r²SCAN predicts that Sc9Zr4Al11 (space group Cmmm) has an E_above_hull of 84 meV per atom, a cohesive energy per atom of 4.50 eV/atom, an electronic DOS g(EF) of 0.58 per eV per atom, an unenhanced Sommerfeld coefficient γ of 32.9 mJ/(mol K²) and a ρ of 3.74 g/cm3.
r²SCAN predicts that La2Rh5Cu2Sb (space group P4/mbm) has an E_above_hull of 40 meV per atom, a cohesive energy per atom of 5.08 eV/atom, an electronic DOS g(EF) of 0.68 per eV per atom, an unenhanced Sommerfeld coefficient γ of 16.0 mJ/(mol K²), a ρ of 9.98 g/cm3 and a spin-orbit-corrected formation energy per atom of -0.538 eV/atom.
r²SCAN gives Sc6GeS3 (space group P2_1/m) an E_above_hull of 57 meV per atom, a cohesive energy per atom of 5.15 eV/atom, an electronic DOS g(EF) of 0.68 per eV per atom, an unenhanced Sommerfeld coefficient γ of 16.0 mJ/(mol K²) and a ρ of 3.67 g/cm3.
r²SCAN gives YZrPd2 (space group P4/mmm) an E_above_hull of 70 meV per atom, a cohesive energy per atom of 5.23 eV/atom, an electronic DOS g(EF) of 0.91 per eV per atom, an unenhanced Sommerfeld coefficient γ of 8.60 mJ/(mol K²) and a ρ of 8.07 g/cm3.
r²SCAN predicts that InRu5Nb4 (space group P4/mmm) has an E_above_hull of 67 meV per atom, a cohesive energy per atom of 6.23 eV/atom, an electronic DOS g(EF) of 0.95 per eV per atom, an unenhanced Sommerfeld coefficient γ of 22.4 mJ/(mol K²) and a ρ of 10.32 g/cm3.
r²SCAN predicts that In6Dy11Si4 (space group I4/mmm) has an E_above_hull of 0.0 meV per atom, an electronic DOS g(EF) of 0.45 per eV per atom, an unenhanced Sommerfeld coefficient γ of 22.3 mJ/(mol K²) and a ρ of 8.13 g/cm3.
r²SCAN predicts that Al8Mn4Sm (space group I4/mmm) has an E_above_hull of 0.0 meV per atom, an electronic DOS g(EF) of 0.31 per eV per atom, an unenhanced Sommerfeld coefficient γ of 9.6 mJ/(mol K²), a ρ of 4.77 g/cm3 and a net moment of the non-4f electrons of 0.00 μB per formula unit.
r²SCAN gives Y2In3Si (space group Pmm2) an E_above_hull of 197 meV per atom, a cohesive energy per atom of 3.81 eV/atom, an electronic DOS g(EF) of 0.39 per eV per atom, an unenhanced Sommerfeld coefficient γ of 5.52 mJ/(mol K²) and a ρ of 6.30 g/cm3.